## NdSF (space group P4/nmm)
r²SCAN shifted to the HSE06 gap results
refractive index at long wavelengths: 2.31
electronic permittivity: 5.32
refractive index at 589 nm: 2.42
birefringence at long wavelengths: 0.169
birefringence at 589 nm: 0.224
onset of direct absorption at 1 per μm: 2.63 eV
measured: refractive index 2.04 (at 589 nm, middle principal value)